formula; space group; method; result
ordered Ba0.75Ca0.25Ga; C2/m; r²SCAN; "E_hull 101 meV atom⁻¹; E_coh per atom 2.84 eV/atom; electronic DOS g(EF) 0.84 per eV per atom; bare electronic specific heat coefficient γ 3.94 mJ/(mol K²); ρ 4.13 g/cc"
Fe-Pt-Al compound FePt6Al; P4/mmm; r²SCAN; "E_hull 8 meV atom⁻¹; E_coh per atom 5.80 eV/atom; electronic DOS g(EF) 0.67 per eV per atom; bare electronic specific heat coefficient γ 12.64 mJ/(mol K²); ρ 17.71 g/cc; ΔEf with SOC -0.485 eV/atom"